First-principles data

| Crystal | Space group | Functional | Result |
|---|---|---|---|
| HfAuAl | F-43m | OFR2 | volume of the conventional unit cell 239.2 Å³; number of formula units Z 4; volume per atom 19.93 Å³ |
| orthorhombic Tm3ZnN | Pnma, orthorhombic | r2SCAN | volume of the conventional unit cell (20 atoms) 396.2 Å³ |
| Cs3NaMoWO8 | P3m1 | HSE06 | volume of the conventional unit cell 296.4 Å³; number of atoms in the cell 14; volume per atom 21.17 Å³ |
| hexagonal Zr2BeSiS | P-6m2, hexagonal | r2SCAN | volume of the conventional unit cell (Z = 1) 80.85 Å³; volume per atom 16.17 Å³ |
| MgCrO3 | Pm-3m | r2SCAN | volume of the conventional unit cell (Z = 1) 51.00 Å³ |
| tetragonal Al5As4Bi | I-4, tetragonal | GFN1-xTB (tight binding) | volume of the conventional unit cell (Z = 2) 488.4 Å³ |
| wurtz-kesterite Ag2ZnSiS4 | - | r2SCAN+rVV10 | volume of the conventional unit cell (16 atoms) 328.5 Å³ |
| zinc blende boron antimonide | - | revPBE | volume of the conventional unit cell 148.9 Å³; number of atoms in the cell 8 |
| tetragonal Mn4RuCu | P4/nmm, tetragonal | r2SCAN | volume of the conventional unit cell (12 atoms) 162.6 Å³ |
| tetragonal Sc2TiRh5B2 | P4/mbm, tetragonal | r2SCAN | volume of the conventional unit cell (Z = 2) 267.6 Å³ |
| Cu3Sn | P63/mmc | PET-OMat-S (machine-learned potential) | volume of the conventional unit cell (8 atoms) 116.0 Å³ |
| tetragonal Mn3HF5 | I41md, tetragonal | r2SCAN+U | volume of the conventional unit cell (72 atoms) 919.4 Å³ |